Simulation summary

[DFT-r2SCAN] TaMoN (P4/nmm), isolated Cu solute atom: E_sol(Cu) = 1.09 eV, ΔH_sol(Cu) at saturation = 1.09 eV, V(cell with one Cu solute) − V(pristine cell) = 0.0 Å³, heat of solution at saturation minus that from the element = 0.00 eV
[DFT-r2SCAN] HfTi4N4 (C2/c), dilute Cu solute: E_sol(Cu) = 2.67 eV, ΔH_sol(Cu) at saturation = 2.76 eV, V(cell with one Cu solute) − V(pristine cell) = 1.8 Å³, heat of solution at saturation minus that from the element = 0.09 eV